Compound; Space group; Theory; Result
HfZrSe2Te2; P2/m; rev-vdW-DF2; "volume of the conventional unit cell 165.9 Å³; number of formula units Z 1"
orthorhombic thulium nickelate; Pnma; r²SCAN; unit-cell volume (20 atoms) 203.8 Å³
trigonal MoNaTeO6; P-31c; r²SCAN; "cell volume V (Z = 2) 244.3 Å³; volume per atom 13.57 Å³"
tetragonal Be4LaNaN4; I422; r²SCAN; "cell volume V (20 atoms) 221.0 Å³; volume per atom 11.05 Å³"
trigonal Al2OSe2; P-3m1; HSE; unit cell volume (Z = 1) 119.7 Å³
monoclinic hafnium tetrafluoride; C2/m; r2SCAN+rVV10; "unit-cell volume 248.2 Å³; number of atoms in the cell 20"
orthorhombic Ca4Ba3O7; Immm; MACE-MPA-0 (machine-learned potential); "volume of the conventional unit cell (Z = 2) 495.0 Å³; volume per atom 17.68 Å³"
hexagonal GaBeSc; P63/mmc; r²SCAN; "volume of the conventional unit cell 92.82 Å³; number of atoms in the cell 6"
orthorhombic Zr2HfSiO8; Amm2; r²SCAN; "unit-cell volume 258.1 Å³; number of atoms in the cell 24"
orthorhombic scandium monosilicide; Pmma; r²SCAN; volume of the unit cell (12 atoms) 227.6 Å³
orthorhombic Rb3CsTeSe; I212121; r2SCAN+D3(BJ)-ATM; "volume of the unit cell 1164 Å³; number of formula units Z 4"
Ag5Si3; C2/m; HSE; "conventional cell volume 279.2 Å³; number of atoms in the cell 16"
C16H48Ge4Tl2P2; P-1; r2SCAN+rVV10; unit cell volume (72 atoms) 734.3 Å³
monoclinic Al6Cu2Ir; P2/m; r²SCAN; unit cell volume (9 atoms) 147.1 Å³
Mg4In5Ga; P-1; GGA-PBEsol; "unit cell volume 223.5 Å³; number of atoms in the cell 10"
trigonal Ni9Pd2Li; P-3m1; r²SCAN; conventional cell volume (12 atoms) 137.2 Å³